Compound & Space group & System & Theory & Remark & Result \\
\hline
monoclinic GdBr₃·6H₂O & P2/c & - & r2SCAN+rVV10 & - & total magnetic moment per atom 0.32 μB/atom \\
Sr$_2$MgAl$_3$ & R$\bar{3}$m & - & r2SCAN & - & wavelength of the dip in R(λ) 510 nm; reflectance at the local minimum of the reflection spectrum 53 % \\
Hf$_3$Fe$_2$In & P4/mmm & - & r2SCAN & - & Hf 5d partial density of states at the Fermi level per eV per Hf atom 0.57; Fe 3d partial density of states at the Fermi level per eV per Fe atom 0.53; In 5s partial density of states at the Fermi level per eV per In atom 0.016; In 5p partial density of states at the Fermi level per eV per In atom 0.20 \\
Y$_3$ZrRh$_4$ & P4/mmm & - & r2SCAN & - & stiffness coefficient c$_{11}$ 181 GPa; stiffness coefficient c$_{12}$ 96.1 GPa; stiffness coefficient c$_{13}$ 109 GPa; stiffness coefficient c$_{33}$ 165 GPa; stiffness coefficient c$_{44}$ 39.4 GPa; stiffness coefficient c$_{66}$ 37.9 GPa \\
HfSn contact to cadmium telluride (110) & - & - & r2SCAN with HSE06 band edges & this method failed its lab check & Schottky barrier to the conduction band 0.08 eV; Schottky barrier to the valence band 1.16 eV \\
AgCuAl4 & R-3m & - & HSE06 & - & density of states N(E) averaged over approximately E$_F$ ± 0.2 eV 0.247 states/eV per atom \\
HgBi$_2$F$_8$ & C2/m & - & WC & doubtful: it relaxed to a cell whose proportions differ from the given one's by over 8% & average electron effective mass 1.63 m_e \\
MgPd$_3$Sb$_2$ & C2/m & - & r2SCAN & - & DOS at E$_F$ with SOC 0.37 per eV per atom \\
HfAgAu$_3$ & Amm2 & - & r2SCAN & - & density 16.04 g/cm^3; mean nearest-neighbour distance 2.844 Å; lattice parameter a 5.016 Å; lattice constant b 5.010 Å; unit-cell parameter c 14.45 Å; average distance d$_{avg}$ from Au to the 10 nearest atoms 2.893 Å \\
TiMo$_2$N & P4/nmm & - & SCAN & - & density of states N(E) averaged over approximately E$_F$ ± 0.2 eV 0.559 states/eV per atom \\
CdHg$_2$S$_2$Se & R3m & - & vdW-DF-cx & - & ΔE$_f$ -0.42 eV per atom \\
CdSe0.114S0.886 & F-43m & random alloy & HSE06 & - & theoretical energy band gap 2.05 eV \\
NbSnS$_2$Se$_2$ & P$\bar{3}$m1 & -0.5% (0001) biaxial strain & vdW-DF-cx & - & density of states N(E) averaged over approximately E$_F$ ± 0.2 eV 0.373 states/eV per atom \\
MgSe2O5 & Pbcn & Cl on O's site, site 4c at 0 0.43 0.25, in the growth that favours it most & r2SCAN with HSE06 band edges & further charges may be stable & charge-state +1 formation energy (E$_F$ at the VB maximum) 0.27 eV; charge-state 0 formation energy (E$_F$ at the VB maximum) 2.74 eV; charge-state -1 formation energy (E$_F$ at the VB maximum) 5.30 eV \\
ZrRuCo$_4$ & F$\bar{4}$3m & -1% (001) biaxial strain & BEEF-vdW & - & density of states N(E) averaged over approximately E$_F$ ± 0.2 eV 1.066 states/eV per atom; spin polarisation in the vicinity of the Fermi level -62.09 %; maximum local spin moment 1.470 μB \\
Y2Fe2Si2C & C2/m & - & r2SCAN & - & avg. on-site spring constant k of Y 137 N/m; avg. on-site spring constant k of Fe 247 N/m; avg. on-site spring constant k of Si 158 N/m; avg. on-site spring constant k of C 243 N/m \\
LiCaSi$_2$ & Pnma & (100)-oriented surface, outermost layer Ca, subsurface Si & r2SCAN & - & electron work function 3.56 eV \\
La$_8$As$_5$S$_3$ & R$\bar{3}$m & neutral As vacancy (site 2 of 3), calculated in a cell of 32 atoms & HSE06 & - & density of states N(E) averaged over approximately E$_F$ ± 0.4 eV 0.344 states/eV per atom \\
VAu$_2$Zn & P4/mmm & - & r2SCAN & - & absolute value of the spin moment μ$_S$ at the V site (SOC included) 2.16 μB \\
TaW$_4$ & I4/m & - & HISS & - & theoretical energy band gap 0.00 eV \\
Nb$_4$N$_5$ & I4/m & - & r2SCAN & - & density 7.24 g/cm^3; decomposition energy ΔE$_d$ (compound minus competing phases) 26 meV/atom; atomisation energy per atom 6.75 eV per atom; electronic density of states at the Fermi level N(E$_F$) 0.20 per eV per atom \\
CuAu$_8$Zn$_2$ & C2/m & - & r2SCAN & - & ΔE$_f$ -0.10 eV per atom \\
monoclinic CoFeGe₂O₆ & C2/c, No. 15 & - & HSE06 & - & largest sphere-integrated Fe moment magnitude 3.48 μB; largest sphere-integrated Co moment magnitude 2.61 μB \\
Ga4B4P5TeSb2 & P1 & far pair & PBEsol & doubtful: the reference from which the result counts may be unsound & pairwise interaction energy ΔE$_{int}$ (positive = repulsive) 0.063 eV \\
InIrF$_6$ & C2/m & - & r2SCAN+rVV10 & - & Ir–F nearest-neighbor distance 2.00 Å; In–F nearest-neighbor distance 2.06 Å \\
Na$_2$SnBr$_4$ & Cmmm & - & HSE06 & - & theoretical energy band gap 3.42 eV \\
O-form diphosphorus pentoxide & - & temperature: 600 K & r2SCAN & - & C$_V$ 2.70 MJ/(m³ K) \\
amorphous 66SiO$_2$·23ZrO$_2$·11ZnO & - & - & r2SCAN+rVV10 & a learned potential made the glass; this method failed its lab check; its conductivities tend to be low & κ$_{AF}$(100 K) 0.403 W m-1 K-1; κ$_{AF}$(150 K) 0.539 W m-1 K-1; κ$_{AF}$(200 K) 0.631 W m-1 K-1; κ$_{AF}$(250 K) 0.698 W m-1 K-1; κ$_{AF}$(400 K) 0.819 W m-1 K-1; κ$_{AF}$(500 K) 0.864 W m-1 K-1 \\
BaMgPd$_2$Zn$_2$ & P$\bar{3}$m1 & +1% (11$\bar{2}$0) biaxial strain & GAM & - & lowest zone-center optical phonon frequency (negative if imaginary) 33.96 cm⁻¹ \\
Fe2NbIn & P4/mmm & - & r2SCAN & - & Néel temperature 861 K; mean-field ordering temperature 1110 K; energy span of the magnon dispersion 571 meV; maximum spin-wave velocity 82 km/s \\
PdS & P63/mmc & +2% biaxial strain in the (0001) plane, other dimensions held & LDA & doubtful & average electron speed at the Fermi level 3.684 10⁵ m/s \\
La3Pd4Ga7 & C2/m & - & r2SCAN & - & ΔE$_f$ -0.79 eV per atom \\